Simulation summary

## I6 Rb3 Y1 (space group R$\bar{3}$)
HSE03 results
conventional cell volume (hexagonal axes, 30 atoms): 1573 Å³

## As4 Bi1 S4 Sb3 (space group Cm)
PET-MAD-S 1.6+D3(BJ) (machine-learned potential) results
conventional cell volume (24 atoms): 590.1 Å³

## Rb2SnO2S (space group Cmcm)
r2SCAN+rVV10 results
conventional cell volume: 528.5 Å³
number of formula units Z: 4
volume per atom: 22.02 Å³

## As2 Ga3 P1 (space group Imm2)
PBEsol results
conventional cell volume (12 atoms): 261.1 Å³

## face-centered cubic ruthenium
AM05 results
conventional cell volume: 53.18 Å³
number of atoms in the cell: 4

## Al1 Au8 (space group I4/mmm)
PBEsol results
conventional cell volume (Z = 2): 301.7 Å³

## Co1 Mn1 Ni3 (space group Cm)
r2SCAN+rVV10 results
conventional cell volume: 111.3 Å³
number of atoms in the cell: 10

## MoSeS (space group P-3m1)
rev-vdW-DF2 results
conventional cell volume: 229.5 Å³
number of atoms in the cell: 12